{"formula": "CaLaN2H", "sg": "R3m", "xc": "a learned potential, harmonic, on a structure that the potential relaxed and DFT didn't", "upper-to-lower edge frequency ratio of the lowest phonon band gap (machine-learning potential, 1 if no gap)": 1.73, "zero-point vibrational energy (ZPVE) from a machine-learning interatomic potential [meV atom⁻¹]": 98.4, "vibrational entropy at 298 K by a learned potential [J/(mol K)]": 106.0}
{"formula": "RbBe2F5", "sg": "R3", "xc": "PET-MAD, harmonic (on a structure that the potential relaxed and DFT didn't)", "upper-to-lower edge frequency ratio of the lowest phonon band gap (machine-learning potential, 1 if no gap)": 1.08, "zero-point vibrational energy (ZPVE) from a machine-learning interatomic potential [meV atom⁻¹]": 71.6, "vibrational entropy at 298 K by a learned potential [J/(mol K)]": 185.6, "harmonic vibrational heat capacity at T = 298 K using a machine-learning force field (MLFF) [J/(mol K)]": 146.4}
{"formula": "ZrV2H3", "sg": "R-3m", "case": "element: H", "xc": "a learned potential, harmonic, on a structure that the potential relaxed and DFT didn't", "upper-to-lower edge frequency ratio of the lowest phonon band gap (machine-learning potential, 1 if no gap)": 3.59, "zero-point vibrational energy (ZPVE) from a machine-learning interatomic potential [meV atom⁻¹]": 138.9, "vibrational entropy at 298 K by a learned potential [J/(mol K)]": 86.4, "average vibrational frequency of H from a machine-learning potential [cm⁻¹]": 1287, "one-dimensional root-mean-square displacement of hydrogen at 298 K (MLIP) [angstrom]": 0.128}
{"formula": "calcium carbonate (CaCO3)", "sg": "P6322", "xc": "PET-MAD, harmonic (on a structure that the potential relaxed and DFT didn't)", "upper-to-lower edge frequency ratio of the lowest phonon band gap (machine-learning potential, 1 if no gap)": 1.75, "zero-point vibrational energy (ZPVE) from a machine-learning interatomic potential [meV atom⁻¹]": 100.1, "vibrational entropy at 298 K by a learned potential [J/(mol K)]": 88.5, "harmonic vibrational heat capacity at T = 298 K using a machine-learning force field (MLFF) [J/(mol K)]": 79.5, "lab value": "CaCO3 (R-3c): heat capacity = 81.88 J/(mol K) (298 K); CaCO3 (limestone (calcite), R-3c): standard entropy = 92.9 J/(mol K) (298.15 K)"}